Simulation summary

Q: What does rVV10 give for C10H8As3O6V [C2]?
A: The theoretical smallest direct gap is 1.674 eV.

Task: estimate the r2SCAN result for Sr6ScGa(BO3)6 [R-3, rhombohedral] (at 600 K).
Answer: frequency below which heat is carried in 100 nm grains (50%) 60 cm-1 and frequency below which heat is carried in 100 nm grains (90%) 209 cm-1

Task: estimate the r2SCAN+rVV10 result for the thallium silver plutonium chloride TlAgPuCl6 [P-31c, trigonal].
Answer: energy above hull 32 meV/atom, cohesive energy 3.50 eV/atom, density 4.64 g/cm³ and formation energy with spin-orbit coupling -1.589 eV/atom

Task: estimate the r2SCAN result for ScPd8Sb2 [Immm].
Answer: plasma frequency 3.87 eV, rms Fermi velocity 5.53 ×10⁵ m/s, resistivity times mean free path 19.3 ×10⁻¹⁶ Ω m², lowest plasma frequency 2.97 eV, highest plasma frequency 4.95 eV and resistivity times mean free path along best axis 12.1 ×10⁻¹⁶ Ω m²